Simulation summary

crystal & space group & system & method & formation energy (charge 0, Fermi level at VBM) [eV] & formation energy (charge -1, Fermi level at VBM) [eV] \\
\hline
MgGa2SiN4 & I-42m & Al atom occupying a Si lattice site, at the chemical potential limit most favorable to the defect & r²SCAN with HSE06 band edges & 2.02 & 2.90 \\